At the DD-RSH-CAM with spin-orbit coupling level, silicon ditelluride [I-42d] shows a calculated band gap of 1.7 eV.
At the LAK level, Ru2Al3 [I4/mmm] shows a calculated band gap of 0.0 eV.
At the r²SCAN level, CeOS [P4/nmm] shows a hole mass (in the ab plane) of 0.48 m_e and a hole mass (along c) of 0.73 m_e.
According to r²SCAN, TaGa3 [Imm2] has an electrons per atom (filled shells, Ta 5d) of 4.2, a band centre from the Fermi level (filled shells, Ta 5d) of -2.69 eV, an electrons per atom (filled shells, Ga 4s) of 1.1, a band centre from the Fermi level (filled shells, Ga 4s) of -6.67 eV, an electrons per atom (filled shells, Ga 4p) of 2.0 and a band centre from the Fermi level (filled shells, Ga 4p) of -4.66 eV.